[r2SCAN+U+rVV10] F1 Mn5 O9 in P1, at 600 kelvin: median velocity of phonons carrying heat along the worst-conducting direction = 1.7 km s⁻¹, median lifetime of the phonons responsible for heat conduction along the hardest heat-flow direction = 15 ps
[r2SCAN with HSE06 band edges] alpha-BaSn(PO₄)₂, F_O defect, on the 4i (0.31, 0, 0.88) site: unpaired electron count at charge +1 = 0.00, unpaired electron count at charge 0 = 1, unpaired electron count at charge -1 = 0.00
[RPBE] BaMgSi in P4/nmm, (001) surface, slab: large: RPBE adsorption energy of H = 0.31 eV, ΔE_ads(CO) at the RPBE level = -0.38 eV, E_ads(H) − E_ads(CO) (RPBE) = 0.69 eV
[r²SCAN] sodium palladium neptunium oxide Na₂PdNpO₆ in R3̄: principal EFG component Vzz at the Na site = 1.08 ×10²¹ V/m², EFG asymmetry parameter η at the Na site = 0.00, abs(CQ) for Na = 2.70 MHz, highest nuclear quadrupole resonance frequency of sodium = 1.35 MHz, principal EFG component Vzz at the O site = 11.2 ×10²¹ V/m², EFG asymmetry parameter η at the O site = 0.04
[r²SCAN] lithium molybdenum oxide Li₂Mo₄O₁₃ in P1̄: electron effective mass along b = 2.1 m₀, effective electron mass at 6° to the a direction = 11 m₀
[r²SCAN] lithium copper plutonium selenide LiCuPuSe₃ in Cmcm: energy above the hull (EAH) = 22 meV atom⁻¹, atomization energy per atom = 3.93 eV atom⁻¹, mass density = 6.64 g/cc, formation enthalpy with spin-orbit coupling = -1.223 eV atom⁻¹
[r²SCAN] La3Ir4Zn7 in C2/m: La 5d contribution to N(EF) in states per eV per La atom = 0.63, La 4f contribution to N(EF) in states per eV per La atom = 0.079, Ir 5d contribution to N(EF) in states per eV per Ir atom = 0.38, Zn 3d contribution to N(EF) in states per eV per Zn atom = 0.009
[r²SCAN] Sc-Pt-Ga compound ScPt₅Ga in P4/mmm: density of states at the Fermi level = 0.59 per eV per atom
[r²SCAN] rutile PdO₂: Drude plasma energy ħΩ_p = 3.04 eV, square root of the mean-square Fermi velocity = 2.37 ×10⁵ m/s, ρλ = 15.3 ×10⁻¹⁶ Ω m², lowest plasma frequency ωp = 2.92 eV, Drude plasma energy (maximum over directions) = 3.27 eV, ρ0λ along the best axis = 12.8 ×10⁻¹⁶ Ω m²
[r²SCAN] hafnium tin germanide Hf₆Sn₂Ge in P6̄2m: single-crystal elastic constant C11 = 230 GPa, single-crystal elastic constant C12 = 83.1 GPa, single-crystal elastic constant C13 = 91.4 GPa, single-crystal elastic constant C33 = 177 GPa, single-crystal elastic constant C44 = 82.9 GPa
[r2SCAN with HSE06 band edges] F1 O3 Sc1 Te1 in Pnna, O_F defect, under the most favorable growth conditions for the defect (remark: further charges may be stable): midgap formation energy = 0.39 eV
[r²SCAN] Ag2TeS in C2: reflectance at 450 nm = 41 %, reflectance at 550 nm = 54 %, reflectance at 633 nm = 55 %, reflectance at 650 nm = 56 %
[r²SCAN] Al1 In5 P4 Sb2 in P3m1, -0.75% [11̄00] uniaxial strain: strain energy Es = 0.209 meV atom⁻¹, σ (uniaxial, tension positive) = -0.462 GPa
[r2SCAN+rVV10] lanthanum platinum selenide La₄PtSe₃ in Cmmm: shear modulus μ = 32.3 GPa, Young's modulus of elasticity = 84.0 GPa, Poisson ratio (ν) = 0.30, mass density = 7.26 g/cc, bulk modulus −V(∂P/∂V) = 70.4 GPa, A^U = 0.77
[r²SCAN] Y7In3N2 in Cmmm: principal EFG component Vzz at the N site = -1.32 ×10²¹ V/m², EFG asymmetry parameter η at the N site = 0.40, abs(CQ) for N = 0.651 MHz, highest nuclear quadrupole resonance frequency of nitrogen = 0.554 MHz
[r²SCAN] Sr-Mg-Ag compound SrMg₂Ag in Cmcm, neutral V_Sr defect, in the strontium-rich limit: formation enthalpy = 2.16 eV
[r2SCAN+D4] S in Pbcn: mass density = 2.05 g/cc, decomposition energy ΔEd (compound minus competing phases) = 17 meV atom⁻¹ [measured: density = 2.016 g/cm³ (S20)]
[GGA-PBEsol] magnesium molybdenum oxide MgMo₂O₄ in Fd3̄m, 3 GPa: min. optical phonon freq. at Γ (imag. as negative) = -488.4 cm⁻¹
[r2SCAN+rVV10] AgVO₃·H₂O in Pnma: energy above the hull (EAH) = 57 meV atom⁻¹, atomization energy per atom = 4.54 eV atom⁻¹, mass density = 4.01 g/cc
[r2SCAN+rVV10] a-La₀.₆₄Mg₀.₂₉Si₀.₀₇O₁.₃₉ (remark: a learned potential made the glass): cv (harmonic, 500 K) = 0.455 J/(g K), cv (harmonic, 600 K) = 0.466 J/(g K)
[r²SCAN] V6NiGe in Pm-3: mass density = 7.03 g/cc, decomposition energy ΔEd (compound minus competing phases) = 32 meV atom⁻¹, atomization energy per atom = 4.82 eV atom⁻¹, DOS at the Fermi level = 1.00 per eV per atom
[GGA-PBEsol] HfTiCu3 in P21/m, 2 + 2 superlattice: Ti–neighbour distance averaged over the 10 closest atoms = 2.711 angstrom, Hf–neighbour distance averaged over the 10 closest atoms = 2.772 angstrom
[r²SCAN] Pt-Au compound PtAu₅ in C2/m, (112̄) surface: ΔE_OH* (r2SCAN) = 0.87 eV, ΔE_OOH* (r2SCAN) = 4.06 eV, r2SCAN adsorption energy difference (OH minus OOH) = -3.187 eV
[r2SCAN+rVV10] Cr1 Se4 Te2 W2 in P3m1, biaxially strained by -0.75% in the (0001) plane: volume per atom = 22.2 Å³/atom
[PET-OMat-S (machine-learned potential)] yttrium titanium boride YTiB₄ in P6/mmm: min. optical phonon freq. at Γ (imag. as negative) = 218.5 cm⁻¹
[SevenNet-0 (machine-learned potential)] Mo-Pd compound MoPd₄ in R3̄m, +1.5% biaxial strain in (0001), no Poisson relaxation: min. optical phonon freq. at Γ (imag. as negative) = 49.10 cm⁻¹
[PBEsol+D3] strontium cadmium germanide SrCd₂Ge₂ in I4/mmm: mean density of states in a window of roughly ±0.2 eV centred on EF = 0.410 states/eV per atom
[r2SCAN+rVV10] Cs3Sn2Br5Cl2 in I4/mmm: me* in the ab plane = 0.17 m₀, electron effective mass along c = 11 m₀
[r²SCAN] Tb-Tl compound TbTl in Pm3̄m: Bader partial charge averaged over Tb sites = 1.33 e, Bader partial charge averaged over Tl sites = -1.33 e
[HSE06 with spin–orbit coupling] 21R-SiC, holes: 300 K Seebeck coefficient when doped to 1e+18 carriers per cubic centimeter = 601 μV/K, 300 K Seebeck coefficient when doped to 1e+19 carriers per cubic centimeter = 403 μV/K, 300 K Seebeck coefficient when doped to 1e+20 carriers per cubic centimeter = 211 μV/K, 300 K Seebeck coefficient when doped to 1e+21 carriers per cubic centimeter = 60 μV/K
[r2SCAN+rVV10] C25 F10 K2 N1 Ni1 P1 in P1 (remark: the magnetic order is undecided): maximum magnetic moment on an individual atom = 1.84 Bohr magnetons, saturation magnetisation μ_0M_s = 0.05 T, abs((N_↑ − N_↓)/(N_↑ + N_↓)) at EF = 68 %, E(lowest non-FM order) − E(FM) = 0.0 meV per magnetic atom
[r²SCAN] radium vanadium nitride RaVN₂ in Cmce: magnetization M = 0.00 μ_B/atom